Simulation summary

hybrid DFT (HSE06) predicts that the (100) face of KHI2 (I4/mcm) (t_film = 7.9 Å) has a surface energy per unit area of 0.0 J/m2.
DFT (r2SCAN) gives Fe2RhPd3 (Cmmm) a magnetization of 1.21 T and a spin polarization of the density of states at the Fermi level of -37 %.
PBEsol+SOC predicts that CeIrAl4Ga2 (P4/mmm) (remark: doubtful: the average over energy may be far from the value at the Fermi level itself, and can even change the other way) has a mean density of states in a window of roughly ±0.2 eV centred on E_F of 1.038 states/eV per atom.
hybrid DFT (HSE06) predicts that Rb3Ca2PbF9 (P-3m1) has a computed band gap of 6.4 eV.
DFT (r2SCAN) gives RbCu2OsCl8 (P-1) a Curie-Weiss temperature θ_CW of 31 K.
r2SCAN+rVV10 gives a-Al-Si-P-O (cation ratio Al:Si:P = 45:43:12) (remark: a learned potential made the glass) a specific mass of 2.54 g/cm^3.
DFT (r2SCAN) predicts that Sc4CoRhCu2 (R-3m) has a reflectivity for light of wavelength 450 nm of 40 %, a reflectivity for light of wavelength 550 nm of 45 %, a reflectivity for light of wavelength 633 nm of 52 % and a reflectivity for light of wavelength 650 nm of 52 %.
HSE06 + SOC predicts that negative charge carriers (e⁻) in Rh2MoO6 (P42/mnm) has a peak τ-scaled power factor σS²/τ at room temperature of 5.2 ×10¹⁰ W/(m K² s), a peak τ-scaled power factor σS²/τ at 600 K of 22 ×10¹⁰ W/(m K² s) and a peak τ-scaled power factor σS²/τ at 900 K of 41 ×10¹⁰ W/(m K² s).